DFT results

| crystal | space group | case | theory | remark | result |
|---|---|---|---|---|---|
| ZrTiMoO6 | Cm | - | r2SCAN meta-GGA | - | formation energy per atom -2.96 eV atom⁻¹ |
| CaLa2Ru | C2/m | - | r2SCAN meta-GGA | - | cell volume per atom 32.3 Å³ per atom |
| AgTaO3–BaSnxGe1−xO3 (x = 0.25) heterointerface, coherently strained to (001)-oriented BaSn0.25Ge0.75O3 | - | - | a dielectric-dependent hybrid + spin-orbit coupling | this method failed a lab check: barrier for electrons | conduction-band offset (BaSn0.25Ge0.75O3 minus AgTaO3) -2.129 eV |
| Cu2Zn2Ge3I12 | P-1 | Ga_Ge | the study of a defect (r2SCAN+rVV10, against HSE06's band edges) | - | dopant defect formation energy with EF at the centre of the gap 0.76 eV |
| PbNiC2O6 | R-3m | - | PBEsol+DMFT | - | largest long-lived d-shell local moment in the paramagnetic state 1.868 Bohr magnetons; max. instantaneous d moment 1.903 Bohr magnetons |
| PbxTi1−xO2 (x = 0.5) | P4_2/mnm | random-alloy phase | r2SCAN meta-GGA | - | formation energy per atom -2.09 eV atom⁻¹ |
| CuNbO3 | R-3 | - | DFT-LDA | - | formation energy per atom -2.12 eV atom⁻¹ |
| Mg2Nb2Ti | I4/mmm | on the lattice of Mg2Hf2Ti | MACE-MPA-0 (machine-learned potential) | - | min. optical phonon freq. at Γ (imag. as negative) 76.71 cm^-1 |
| CdI2-type hafnium disulfide | - | +1% biaxial strain in the (0001) plane | r2SCAN+D3(BJ) | - | min. optical phonon freq. at Γ (imag. as negative) 156.6 cm^-1 |
| HfTiSe4 | P2/m | - | HSE06 + spin-orbit coupling | - | undoped Seebeck coefficient α at 300 K (scattering rate ∝ DOS) 452 μV/K; undoped Seebeck coefficient α at 600 K (scattering rate ∝ DOS) 244 μV/K; undoped Seebeck coefficient α at 900 K (scattering rate ∝ DOS) 175 μV/K |
| Hg3Ta2(SO4)F10 | Fdd2 | - | r2SCAN+rVV10 | - | absolute value of eQV_zz/h at the sulfur nucleus 4.73 MHz; S NQR frequency ν_NQR (highest line) 2.38 MHz |
| TmFeO3 | P63cm | - | r2SCAN+U shifted to the HSE06 gap | 4f levels left out | lowest photon energy with direct absorption coefficient α_dir ≥ 1 μm⁻¹ 3.05 eV; computed absorption onset energy minus bandgap 0.01 eV; lowest photon energy with direct absorption coefficient α_dir ≥ 10 μm⁻¹ 3.13 eV; absorption coefficient at 589 nm from direct transitions 0.00 per μm; η_max of an ideal 0.5 μm thick solar cell (direct transitions only) 4.0 % |
| K3BiPu2S6 | C2/m | - | r2SCAN+rVV10 | - | 5f-projected electron count per Pu site in the occupied bands 5.3; occupied Pu 5f band centre relative to the VBM -0.59 eV; 3p-projected electron count per S site in the occupied bands 4.8; occupied S 3p band centre relative to the VBM -2.78 eV |
| Rb3Tl3CaBr8 | R-3m | - | r2SCAN+rVV10 | - | DOS effective mass md* of the conduction band 0.63 m0; effective conduction band density of states (300 K) 1.3e+19 cm^-3; splitting between the lowest and second-lowest conduction bands 0.32 eV; hole effective mass mp* 1.8 m0; m*_DOS,h 4.7 m0; effective density of states at the valence band edge at 300 K 2.5e+20 cm^-3 |
| Mn2TiO6 | P-31m | - | r2SCAN+U | - | computed bandgap 1.87 eV |
| CuPdAgIn | Pmm2 | - | DFT (PBEsol) | - | density ρ 10.40 g cm⁻³; mean nearest-neighbour distance 2.738 angstrom; a 4.534 angstrom; length of lattice vector b 5.811 angstrom; c-axis lattice parameter 4.760 angstrom; average distance from the Pd site to its 12 nearest neighbors 2.806 angstrom |
| CuOsF6 | P-31c | - | r2SCAN+U | - | magnetization M 0.38 μB/atom |
| Mn4Ir2GaSi | P-4m2 | - | r2SCAN meta-GGA | - | resistivity–mean free path product along the worst axis 29.6 ×10⁻¹⁶ Ω m²; transport spin polarization Pt 78 % |
| amorphous Sb35Ge15Se50 | - | - | r2SCAN+rVV10 | a learned potential made the glass; this method failed its lab check; its conductivities tend to be low | κAF at 600 K 0.163 W/mK |
| La3BiN | Pm-3m | - | r2SCAN+rVV10 | with spin-orbit coupling | decomposition energy ΔEd (compound minus competing phases) 48 meV/atom |
| Y2IrRh3Ge4 | C222 | Bi_Ge (next to 1 Ge and 4 Rh), 1 in 12 | TM | doubtful: it includes the strain energy of another functional's geometry | substitution energy E_sub 2.09 eV |
| Y2Pt2In3(001) surface | C2/m | 20.3 Å film | DFT (PBEsol) | - | vacuum work function 4.03 eV |
| ScAg2 | I4/mmm | - | vdW-DF2 | - | formation energy per atom -0.30 eV atom⁻¹ |
| Sr2Zr7O16 | R-3 | temperature: 300, mass of: Sr, mass: 137.3 | Boltzmann equation in r2SCAN, with Sr's mass set to 137.3 | - | orientation-averaged phonon thermal conductivity at 300 K from the Boltzmann transport equation using r²SCAN and a modified mass for one element 4.92 W/mK; maximum directional κL at 300 K from the r2SCAN phonon Boltzmann transport equation with one element's mass modified 5.42 W/mK; κ_lat along the lowest-conductivity axis (T = 300 K, BTE, r²SCAN, mass of one atomic species changed) 4.67 W/mK; lattice thermal conductivity anisotropy κ_max/κ_min at 300 K with one element's mass changed (BTE, r2SCAN) 1.16; orientationally averaged lattice thermal conductivity κl at 300 K with monoisotopic elements and mass substitution on one species (Peierls–Boltzmann equation, r2SCAN) 4.93 W/mK; mean phonon Γ/ω at 300 K (r2SCAN BTE, atomic mass of one species altered) 2.40 % |
| TiSn2O4 | P4_2/mbc | Sn 3d XPS peak, reference: white tin, in space group 141 | r2SCAN meta-GGA | - | binding energy relative to the valence band maximum 485.39 eV; core-level shift 0.49 eV; initial-state shift -0.99 eV; screening contribution to the core-level shift 1.48 eV |
| YHBrI | P-3m1 | sheet, 3 layers | HISS+SOC | doubtful | E_vac − E_VBM 6.65 eV |
| Ti2CrPtN | P4/mmm | - | r2SCAN meta-GGA | - | cell volume per atom 13.1 Å³ per atom |
| InAlO3 | R-3 | - | r2SCAN + spin-orbit coupling | - | spin splitting ΔEVB 0.00 meV; VB spin-splitting coefficient α 0.00 eV Å; conduction-electron spin splitting 0.00 meV; CB spin-splitting coefficient α 0.00 eV Å |
| YNi2RhB | P4/mmm | - | r2SCAN meta-GGA | metallic, and in good metals electrons carry most of the heat | K/G 4.91; longitudinal speed of sound 5.20 km s⁻¹; transverse wave speed cT 2.08 km s⁻¹; average elastic wave velocity vm 2.36 km s⁻¹; Debye characteristic temperature 296 K; κph,min 0.92 W/mK |
| ZrO2(100) [Pca2_1] covered by KF(100) [Fm-3m] | - | - | r2SCAN+rVV10 | - | W_sep 0.792 J m⁻²; shortest distance across the interface 2.22 angstrom; potential step due to the interface dipole -2.91 eV |
| ZrIrBi | F-43m | - | TASK | - | hole effective mass (harmonic mean over directions) 0.160 m0 |
| Ga3AsSe3 | Cm | valence-band holes | r2SCAN + spin-orbit coupling | The undoped crystal's own electrons and holes change the coefficient by 10 μV/K or more up to 10¹⁸ per cm³ at 900 K, and the second set's often at heavier doping and lower temperature too. Those values hang on the gap, and on giving electrons and holes the same relaxation time. r2SCAN usually makes a gap too narrow. HSE06 gives these bands a gap of 1.31 eV | Seebeck coefficient (1e+18 cm⁻³ doping, 600 K) 653 μV/K; Seebeck coefficient (1e+19 cm⁻³ doping, 600 K) 456 μV/K; Seebeck coefficient (1e+20 cm⁻³ doping, 600 K) 258 μV/K; Seebeck coefficient (1e+21 cm⁻³ doping, 600 K) 67 μV/K |